First-principles data

formula, space group, theory, result
LiAc2FeO6, Fm-3m, r2SCAN+U, E_hull 0.0 meV/atom; crystal density 8.59 g cm⁻³; ΔE_f with SOC -2.767 eV atom⁻¹
CsGdZnTeSe2, "Cmcm, #63", r2SCAN+rVV10, E_hull 18 meV/atom; cohesion energy 3.95 eV atom⁻¹; crystal density 5.32 g cm⁻³; ΔE_f with SOC -1.505 eV atom⁻¹
C6H18Br4N2Po, Cc, r2SCAN+rVV10, E_hull 60 meV/atom; cohesion energy 3.75 eV atom⁻¹; crystal density 2.81 g cm⁻³; ΔE_f with SOC -0.321 eV atom⁻¹
Ba2Ag2CuMgF14, "P-1, #2", r2SCAN+U, E_hull 53 meV/atom; crystal density 5.13 g cm⁻³